Computed values

r²SCAN gives Mg2HfTa3N6 in C2/m, no. 12 a unscreened plasma energy of free electrons of 3.84 eV, a least unscreened plasma energy over polarisations of 2.68 eV, a lowest plasmon of 22.90 eV, a plasmonic quality −ε1/ε2 at 633 nm of 0.37 and a sunlight absorbed by an opaque piece of 49 %.